First-principles data

crystal	symmetry	system	theory	remark	result
half-Heusler ThPtSn	-	conduction electrons	r2SCAN with spin–orbit coupling	The undoped crystal's own electrons and holes change the coefficient by 10 μV/K or more up to 10¹⁸ per cm³ at 600 K and up to 10¹⁹ at 900 K, and the second set's often at heavier doping and lower temperature too. Those values hang on the gap, and on giving electrons and holes the same relaxation time. HSE06 gives these bands a gap of 0.95 eV	highest power factor over relaxation time (300 K) 29 ×10¹⁰ W/(m K² s); highest power factor over relaxation time (600 K) 85 ×10¹⁰ W/(m K² s); highest power factor over relaxation time (900 K) 130 ×10¹⁰ W/(m K² s)
Ba4Ta2WO12	R3m	holes	r2SCAN with spin–orbit coupling	The holes are so heavy that they may hop rather than move in bands, which the calculation assumes	highest power factor over relaxation time (300 K) 19 ×10¹⁰ W/(m K² s); highest power factor over relaxation time (600 K) 24 ×10¹⁰ W/(m K² s); highest power factor over relaxation time (900 K) 25 ×10¹⁰ W/(m K² s)
ordered MgTe0.75Se0.25	P-4m2, tetragonal	conduction electrons	r2SCAN with spin–orbit coupling	-	highest power factor over relaxation time (300 K) 2.1 ×10¹⁰ W/(m K² s); highest power factor over relaxation time (600 K) 9.0 ×10¹⁰ W/(m K² s); highest power factor over relaxation time (900 K) 20 ×10¹⁰ W/(m K² s)
Ba2P2TeO9	P-1, triclinic	conduction electrons	r2SCAN with spin–orbit coupling	-	highest power factor over relaxation time (300 K) 6.7 ×10¹⁰ W/(m K² s); highest power factor over relaxation time (600 K) 11 ×10¹⁰ W/(m K² s); highest power factor over relaxation time (900 K) 13 ×10¹⁰ W/(m K² s)
Hf2FePdSb2	I-42d, tetragonal	conduction electrons	HSE06 with spin–orbit coupling	-	highest power factor over relaxation time (300 K) 6.6 ×10¹⁰ W/(m K² s); highest power factor over relaxation time (600 K) 25 ×10¹⁰ W/(m K² s); highest power factor over relaxation time (900 K) 50 ×10¹⁰ W/(m K² s)
ordered Ba0.5Sr0.5As	P-62m, hexagonal	positive charge carriers (holes)	HSE06 with spin–orbit coupling	-	highest power factor over relaxation time (with a coefficient of at least 100 microvolt per K, 300 K) 3.3 ×10¹⁰ W/(m K² s)
Cs2NaVO4	P21/m, monoclinic	conduction electrons	HSE06 with spin–orbit coupling	-	highest power factor over relaxation time (300 K) 9.7 ×10¹⁰ W/(m K² s); highest power factor over relaxation time (600 K) 13 ×10¹⁰ W/(m K² s); highest power factor over relaxation time (900 K) 13 ×10¹⁰ W/(m K² s)
Ba2HfTe2S2	I4/mmm, tetragonal	conduction electrons	r2SCAN with spin–orbit coupling	The undoped crystal's own electrons and holes change the coefficient by 10 μV/K or more up to 10¹⁹ per cm³ at 600 K and up to 10¹⁹ at 900 K, and the second set's often at heavier doping and lower temperature too. Those values hang on the gap, and on giving electrons and holes the same relaxation time. r2SCAN usually makes a gap too narrow. HSE06 gives these bands a gap of 0.56 eV	highest power factor over relaxation time (300 K) 6.6 ×10¹⁰ W/(m K² s); highest power factor over relaxation time (600 K) 13 ×10¹⁰ W/(m K² s); highest power factor over relaxation time (900 K) 17 ×10¹⁰ W/(m K² s)
BaMgSi	P4/nmm, tetragonal	conduction electrons	r2SCAN with spin–orbit coupling	The undoped crystal's own electrons and holes change the coefficient by 10 μV/K or more up to 10²⁰ per cm³ at 300 K, up to 10²⁰ at 600 K and up to 10²⁰ at 900 K, and the second set's often at heavier doping and lower temperature too. Those values, of which some even have their sign reversed, hang on the overlap, and on giving electrons and holes the same relaxation time. r2SCAN can close a real gap. HSE06 gives these bands no gap	highest power factor over relaxation time (300 K) 1.1 ×10¹⁰ W/(m K² s); highest power factor over relaxation time (600 K) 5.6 ×10¹⁰ W/(m K² s); highest power factor over relaxation time (900 K) 12 ×10¹⁰ W/(m K² s)
Na4P2S6	C2/m, monoclinic	positive charge carriers (holes)	r2SCAN with spin–orbit coupling	-	highest power factor over relaxation time (300 K) 10 ×10¹⁰ W/(m K² s); highest power factor over relaxation time (600 K) 20 ×10¹⁰ W/(m K² s); highest power factor over relaxation time (900 K) 26 ×10¹⁰ W/(m K² s)
LaHO	P4/nmm, tetragonal	conduction electrons	HSE06 with spin–orbit coupling	-	highest power factor over relaxation time (with a coefficient of at least 100 microvolt per K, 300 K) 3.2 ×10¹⁰ W/(m K² s); highest power factor over relaxation time (with a coefficient of at least 100 microvolt per K, 600 K) 9.1 ×10¹⁰ W/(m K² s)
AgInSe2	Pna21	holes	HSE06 with spin–orbit coupling	-	highest power factor over relaxation time (300 K) 5.0 ×10¹⁰ W/(m K² s); highest power factor over relaxation time (600 K) 15 ×10¹⁰ W/(m K² s); highest power factor over relaxation time (900 K) 27 ×10¹⁰ W/(m K² s)
CaHfGe2O7	C2	electrons	HSE06 with spin–orbit coupling	-	highest power factor over relaxation time (300 K) 2.8 ×10¹⁰ W/(m K² s); highest power factor over relaxation time (600 K) 7.6 ×10¹⁰ W/(m K² s); highest power factor over relaxation time (900 K) 14 ×10¹⁰ W/(m K² s)
beta-CoO2H	-	conduction electrons	HSE06 with spin–orbit coupling	-	highest power factor over relaxation time (300 K) 27 ×10¹⁰ W/(m K² s); highest power factor over relaxation time (600 K) 66 ×10¹⁰ W/(m K² s); highest power factor over relaxation time (900 K) 92 ×10¹⁰ W/(m K² s)
Pd2As	Cmc21	electrons	r2SCAN with spin–orbit coupling	The undoped crystal's own electrons and holes change the coefficient by 10 μV/K or more up to 10²¹ per cm³ at 300 K, up to 10²¹ at 600 K and up to 10²¹ at 900 K, and the second set's often at heavier doping and lower temperature too. Those values hang on the overlap, and on giving electrons and holes the same relaxation time. r2SCAN can close a real gap. HSE06 gives these bands no gap	highest power factor over relaxation time (300 K) 0.97 ×10¹⁰ W/(m K² s); highest power factor over relaxation time (600 K) 0.52 ×10¹⁰ W/(m K² s); highest power factor over relaxation time (900 K) 0.35 ×10¹⁰ W/(m K² s)
ZnBeTe2	Pmn21, orthorhombic	conduction electrons	r2SCAN with spin–orbit coupling	-	highest power factor over relaxation time (with a coefficient of at least 100 microvolt per K, 300 K) 10 ×10¹⁰ W/(m K² s)
SrCu2SiSe4	I222, orthorhombic	positive charge carriers (holes)	r2SCAN with spin–orbit coupling	The undoped crystal's own electrons and holes change the coefficient by 10 μV/K or more up to 10¹⁸ per cm³ at 900 K, and the second set's often at heavier doping and lower temperature too. Those values hang on the gap, and on giving electrons and holes the same relaxation time. r2SCAN usually makes a gap too narrow. HSE06 gives these bands a gap of 1.31 eV	highest power factor over relaxation time (300 K) 2.8 ×10¹⁰ W/(m K² s); highest power factor over relaxation time (600 K) 7.5 ×10¹⁰ W/(m K² s); highest power factor over relaxation time (900 K) 13 ×10¹⁰ W/(m K² s)
Pb3SnTe4	P4/mmm, tetragonal	conduction electrons	r2SCAN with spin–orbit coupling	The undoped crystal's own electrons and holes change the coefficient by 10 μV/K or more up to 10¹⁹ per cm³ at 300 K, up to 10¹⁹ at 600 K and up to 10²⁰ at 900 K, and the second set's often at heavier doping and lower temperature too. Those values hang on the gap, and on giving electrons and holes the same relaxation time. r2SCAN usually makes a gap too narrow. HSE06 gives these bands a gap of 0.06 eV	highest power factor over relaxation time (300 K) 7.3 ×10¹⁰ W/(m K² s); highest power factor over relaxation time (600 K) 28 ×10¹⁰ W/(m K² s); highest power factor over relaxation time (900 K) 60 ×10¹⁰ W/(m K² s)
Ba4ZrTi3O12	R-3m	electrons	HSE06 with spin–orbit coupling	-	highest power factor over relaxation time (600 K) 13 ×10¹⁰ W/(m K² s); highest power factor over relaxation time (900 K) 25 ×10¹⁰ W/(m K² s)
Rb2KInF6	I4/m, tetragonal	conduction electrons	HSE06 with spin–orbit coupling	-	highest power factor over relaxation time (300 K) 3.1 ×10¹⁰ W/(m K² s); highest power factor over relaxation time (600 K) 8.6 ×10¹⁰ W/(m K² s); highest power factor over relaxation time (900 K) 15 ×10¹⁰ W/(m K² s)
SbF5	C2/c	holes	HSE06 with spin–orbit coupling	The holes are so heavy that they may hop rather than move in bands, which the calculation assumes	highest power factor over relaxation time (300 K) 8.8 ×10¹⁰ W/(m K² s); highest power factor over relaxation time (600 K) 8.5 ×10¹⁰ W/(m K² s); highest power factor over relaxation time (900 K) 7.4 ×10¹⁰ W/(m K² s)
Pb2O(SO4)	C2/m, monoclinic	positive charge carriers (holes)	HSE06 with spin–orbit coupling	-	highest power factor over relaxation time (300 K) 13 ×10¹⁰ W/(m K² s); highest power factor over relaxation time (600 K) 25 ×10¹⁰ W/(m K² s); highest power factor over relaxation time (900 K) 33 ×10¹⁰ W/(m K² s)
Zn4Te3Se	P-43m	electrons	r2SCAN with spin–orbit coupling	-	highest power factor over relaxation time (300 K) 3.1 ×10¹⁰ W/(m K² s); highest power factor over relaxation time (600 K) 8.8 ×10¹⁰ W/(m K² s); highest power factor over relaxation time (900 K) 16 ×10¹⁰ W/(m K² s)
β′-As2Te3	-	positive charge carriers (holes)	r2SCAN with spin–orbit coupling	The undoped crystal's own electrons and holes change the coefficient by 10 μV/K or more up to 10¹⁹ per cm³ at 600 K and up to 10²⁰ at 900 K, and the second set's often at heavier doping and lower temperature too. Those values, of which some even have their sign reversed, hang on the gap, and on giving electrons and holes the same relaxation time. r2SCAN usually makes a gap too narrow. In the DFT code and without spin-orbit coupling, HSE06 gives these bands a gap of 0.62 eV	highest power factor over relaxation time (300 K) 12 ×10¹⁰ W/(m K² s); highest power factor over relaxation time (600 K) 35 ×10¹⁰ W/(m K² s); highest power factor over relaxation time (900 K) 56 ×10¹⁰ W/(m K² s)
wurtz-kesterite Li2ZnSnS4	-	positive charge carriers (holes)	r2SCAN with spin–orbit coupling	-	highest power factor over relaxation time (with a coefficient of at least 100 microvolt per K, 300 K) 11 ×10¹⁰ W/(m K² s)
Nd2O2S	P-3m1, trigonal	positive charge carriers (holes)	r2SCAN with spin–orbit coupling	-	highest power factor over relaxation time (with a coefficient of at least 100 microvolt per K, 300 K) 9.8 ×10¹⁰ W/(m K² s)
SrCa2N2	P-3m1, trigonal	conduction electrons	r2SCAN with spin–orbit coupling	-	highest power factor over relaxation time (with a coefficient of at least 100 microvolt per K, 300 K) 21 ×10¹⁰ W/(m K² s)
Sr2HfZrO6	Fm-3m	electrons	HSE06 with spin–orbit coupling	-	highest power factor over relaxation time (300 K) 9.5 ×10¹⁰ W/(m K² s); highest power factor over relaxation time (600 K) 33 ×10¹⁰ W/(m K² s); highest power factor over relaxation time (900 K) 65 ×10¹⁰ W/(m K² s)
HfS3	P21/m, monoclinic	conduction electrons	r2SCAN with spin–orbit coupling	-	highest power factor over relaxation time (300 K) 9.8 ×10¹⁰ W/(m K² s); highest power factor over relaxation time (600 K) 30 ×10¹⁰ W/(m K² s); highest power factor over relaxation time (900 K) 59 ×10¹⁰ W/(m K² s)
LaY2N3	C2/m, monoclinic	conduction electrons	r2SCAN with spin–orbit coupling	The undoped crystal's own electrons and holes change the coefficient by 10 μV/K or more up to 10¹⁸ per cm³ at 600 K and up to 10¹⁹ at 900 K, and the second set's often at heavier doping and lower temperature too. Those values hang on the gap, and on giving electrons and holes the same relaxation time. r2SCAN usually makes a gap too narrow. HSE06 gives these bands a gap of 1.04 eV	highest power factor over relaxation time (300 K) 9.2 ×10¹⁰ W/(m K² s); highest power factor over relaxation time (600 K) 25 ×10¹⁰ W/(m K² s); highest power factor over relaxation time (900 K) 44 ×10¹⁰ W/(m K² s)
UO2(H2AsO4)2·H2O	C2/c	electrons	r2SCAN with spin–orbit coupling	The electrons are so heavy that they may hop rather than move in bands, which the calculation assumes	highest power factor over relaxation time (300 K) 0.34 ×10¹⁰ W/(m K² s); highest power factor over relaxation time (600 K) 0.20 ×10¹⁰ W/(m K² s); highest power factor over relaxation time (900 K) 0.14 ×10¹⁰ W/(m K² s)
V2O5	Fdd2, orthorhombic	positive charge carriers (holes)	r2SCAN with spin–orbit coupling	The holes are so heavy that they may hop rather than move in bands, which the calculation assumes	highest power factor over relaxation time (300 K) 9.2 ×10¹⁰ W/(m K² s); highest power factor over relaxation time (600 K) 10 ×10¹⁰ W/(m K² s); highest power factor over relaxation time (900 K) 10 ×10¹⁰ W/(m K² s)